First-principles data

Compound; Space group; Method; Remark; Result
NdSb2O4I; P4/mmm; DFT-PBEsol; another spin order may be lower; magnetic moment per formula unit 2.97 μB
Ti2TaVC4; P63/mmc; DFT-r2SCAN; -; magnetic moment 0.00 μB per formula unit
Cs16Ag7Bi8GaCl48; Fm-3m; HSEsol; -; magnetic moment per formula unit 0.00 μB
FeInF6; R-3; LDA+U; not the ground state; total spin moment 5.00 μB/formula unit
CuCr5Se8; F-43m; M06-SX; -; net moment 15.00 μB/formula unit
LaIr3; R-3m; r²SCAN+rVV10; -; magnetic moment 0.00 μB/formula unit
Zn2TiSe4; I-42m; HSE06+D3; -; total moment μ_tot 0.00 μB per formula unit
Li2BeO2; Ibam; DFT-r2SCAN; -; total spin moment 0.00 μB/formula unit
Na2Ni(CN)4·3H2O; P-1; DFT-r2SCAN; -; total spin moment 0.00 μB per formula unit
CsCl-type TiCo; -; r²SCAN+SOC; -; net moment per formula unit 0.86 μB
NbSbO5; Cc; DFT-HSE06; -; total spin moment per formula unit 0.00 μB
BiRuO4; Fdd2; DFT-r2SCAN; -; total magnetic moment per formula unit 0.00 μB
Mn2RuGaN; P4/mmm; PBEsol+SOC; another spin order may be lower; total magnetic moment per formula unit 4.28 μB
HfZr2VS8; C222; DFT-HSE06; another spin order may be lower; net magnetic moment 1.00 μB per formula unit
LiCoPO4 (lithium cobalt phosphate); Cc; r²SCAN+U; -; total moment μ_tot 0.00 μB per formula unit
BaNi2O2; I4_1/amd; DFT-r2SCAN; -; total spin moment per formula unit 2.0 μB
La2RhGe3; P6/mmm; DFT-r2SCAN; -; net moment per formula unit 0.00 μB
K2WF7; P2_1; r²SCAN+U; the magnetic order is undecided; total magnetic moment 1.0 μB/formula unit
Nb2FeAl3; Cmcm; DFT-r2SCAN; -; magnetic moment 2.63 μB per formula unit
Cr2Pt2AgAu3; Fmmm; DFT-HSE06; another spin order may be lower; total magnetic moment per formula unit 8.60 μB
NpO2F2 (neptunyl fluoride); R-3m; HSE12s; other calculations of this phase find no net moment; total moment μ_tot 1.0 μB per formula unit
Sc2FeAlC; P4/mmm; DFT-r2SCAN; -; total magnetic moment 0.00 μB per formula unit
orthorhombic terbium manganite; -; r²SCANh; "in its own antiferromagnetic order; 4f moments left out"; magnetic moment 0.00 μB/formula unit
Ti7TaC8; Fm-3m; DFT-r2SCAN; -; net magnetic moment 0.00 μB per formula unit